We ran DFT (r2SCAN) on MnSiPO [Pmc21] and found that its elastic constant (C44) is 50.9 GPa, its elastic constant (C55) is 20.7 GPa and its elastic constant (C66) is 18.5 GPa.
When hexagonal HfRu6P4 [P-6m2] is calculated with DFT (r2SCAN), the plasma frequency is 2.85 eV, the rms Fermi velocity is 3.26 ×10⁵ m/s, the resistivity times mean free path is 21.9 ×10⁻¹⁶ Ω m², the lowest plasma frequency is 2.16 eV, the highest plasma frequency is 3.87 eV and the resistivity times mean free path along best axis is 12.5 ×10⁻¹⁶ Ω m².
We ran DFT (r2SCAN) on hexagonal Gd2RhAl3 [P63/mmc] and found that its electrons per atom (filled shells, Gd 5d) is 2.2, its band centre from the Fermi level (filled shells, Gd 5d) is -2.17 eV, its electrons per atom (filled shells, Gd 4f) is 7.0, its band centre from the Fermi level (filled shells, Gd 4f) is -5.23 eV, its electrons per atom (filled shells, Rh 4d) is 8.3 and its band centre from the Fermi level (filled shells, Rh 4d) is -2.71 eV.
We ran r2SCAN+U shifted to the HSE06 gap on monoclinic In3UCl7 [Cm] and found that its refractive index at 589 nm (nearly perpendicular to the ab plane) is 2.03, its refractive index at 589 nm (at 6° from a) is 2.14 and its refractive index at 589 nm (along b) is 2.17.
When orthorhombic BaAg2SiSe4 [I222] is calculated with r2SCAN+rVV10, the distance to the next valence band is 1.53 eV.
We ran r2SCAN+rVV10 on tetragonal Na2LiAsSe4 [I-4] and found that its quadrupole coupling size (As) is 2.84 MHz, its highest NQR line (As) is 1.42 MHz, its field gradient Vzz (Se) is 51.5 ×10²¹ V/m² and its field gradient's asymmetry (Se) is 0.01.
When orthorhombic CaGa2S4 [Cccm] (at 300 K) is calculated with DFT (r2SCAN), the frequency below which heat is carried (50%) is 59 cm-1 and the frequency below which heat is carried (90%) is 161 cm-1.
When langbeinite-type Rb2Mn2(SO4)3 is calculated with hybrid DFT (HSE06), the sizes of the largest moments within atomic spheres (Mn) is 4.31 μB.
When tetragonal Hf2IrCo2 (101) [P4/mbm] (9.1 Å film) is calculated with DFT (PBEsol) (remark: doubtful), the density of states within about 0.2 eV of the Fermi level is 0.897 states/eV per atom.
When rhombohedral SiO2(NO2)(NO3) [R-3m] is calculated with HSE06+D3, the magnetic moment is 0.00 μB per atom.
When Zr on La's site in Ba4La3F17 [P1] (site 1a at 0.2 0.89 0.35) is calculated with r2SCAN with HSE06 band edges, the zero phonon line (hole capture at charge 0) is 6.38 eV, the relaxation energy (hole capture at charge 0) is 1.69 eV, the mean phonon energy (hole capture at charge 0) is 50 meV, the lower bound on the Huang Rhys factor (hole capture at charge 0) is 33.7, the classical barrier to nonradiative capture (hole capture at charge 0) is 3.26 eV and the emission peak if radiative (hole capture at charge 0) is 4.69 eV.
We ran DFT (r2SCAN) on Na2CuO2 [Immm] and found that its distance to the next valence band of its spin is 0.15 eV.
When tetragonal NiCuZn6 [I4/mmm] is calculated with DFT (r2SCAN), the wavelength (dip in reflectance) is 670 nm and the reflectance (dip in reflectance) is 55 %.
We ran r2SCAN with HSE06's shift on Hf0.57Zr0.19Sc0.16Ti0.08O1.92 glass (remark: a learned potential made the glass) and found that its calculated Tauc gap is 4.581 eV and its refractive index at 633 nm is 2.138.
When Rb2TlCdBr6 [P21/c] is calculated with r2SCAN+rVV10, the field gradient Vzz (Cd) is 0.93 ×10²¹ V/m² and the field gradient's asymmetry (Cd) is 0.66.
When monoclinic Hg2CdSeS2 [Cm] is calculated with DFT (r2SCAN), the density is 6.75 g/cm³, the energy above competing phases is 27 meV/atom and the cohesive energy is 2.15 eV/atom.
When rhombohedral ordered Mg0.2Cd0.8S [R3m] is calculated with r2SCAN and r2SCAN+rVV10, the highest polar longitudinal frequency is 394 cm-1.
When cubic Fe8RuS8 [Fm-3m] is calculated with DFT (r2SCAN), the log moment slope with log volume is 0.68 and the hydrostatic bulk modulus is 86.4 GPa.
We ran r2SCAN+rVV10 on ScIrSbTe5 [C2/m] and found that its density is 7.31 g/cm³, its energy above competing phases is 59 meV/atom, its cohesive energy is 3.97 eV/atom and its states at Fermi level is 0.21 per eV per atom.
We ran DFT (r2SCAN) on C on Si's site in beta-Si3N4 [P63/m] and found that its metastable transition level above valence band (0/-1) is 3.55 eV, its metastable transition level above valence band (-1/-2) is 3.63 eV and its metastable transition level above valence band (-2/-3) is 4.66 eV.
We ran DFT (r2SCAN) on cubic ZnIn5S8 [F-43m] and found that its permittivity at 633 nm (ε1) is 5.1 and its permittivity at 633 nm (ε2) is 0.24.
When monoclinic C10H4Br4N2 [Cc] is calculated with r2SCAN+rVV10, the calculated band gap is 3.40 eV.
When bismuth incorporated on the lead sublattice in rock-salt PbTe (in the growth that favours it most) is calculated with r2SCAN+rVV10 with HSE06 band edges (remark: further charges may be stable), the formation energy with Fermi level at valence band top (charge +1) is -0.46 eV and the formation energy with Fermi level at valence band top (charge 0) is 0.69 eV.
We ran r2SCAN+rVV10 on In0.35Mg0.29Sn0.23Hf0.13O1.54 glass (remark: a learned potential made the glass) and found that its density is 6.43 g/cm³.
We ran RPA, on RPBE's structures on tetragonal Ca6NiAu5 (001) [P4/mmm] (sites: 2) (remark: relaxed again to a volume 8% larger than its try's) and found that its adsorption energy of CO in the RPA is -1.66 eV.
We ran hybrid DFT (HSE06) on orthorhombic Ca2GeO4 [Fddd] (on the lattice of Sr2GeO4) and found that its calculated band gap is 4.81 eV.
We ran DFT (r2SCAN) on monoclinic Sr3Au2Al4 [C2/m] and found that its interband ε2 (3 eV) is 5.6 and its interband ε2 (5 eV) is 4.6.
When C10H5ClO3 [P-1] is calculated with r2SCAN+rVV10, the electrons per atom (filled shells, Cl 3p) is 5.0 and the band centre from the valence band top (filled shells, Cl 3p) is -3.34 eV.
When rhombohedral Na2CaHf3O8 [R3m] is calculated with r2SCAN + spin-orbit coupling, the valence spin splitting is 1 meV and the conduction spin splitting is 0.00 meV.
We ran DFT (r2SCAN) on tetragonal LaRh2ZnSi [P4/nmm] and found that its formation energy is -0.95 eV per atom.
We ran DD-RSH-CAM on a cesium vacancy defect in orthorhombic CsTmZnTe3 [Cmcm] (remark: 4f levels left out) and found that its transition level above valence band (0/-1) is 0.05 eV and its transition level below conduction band (0/-1) is 2.41 eV.
When CaCO3 [R32] is calculated with MGGAC, the calculated band gap is 6.06 eV.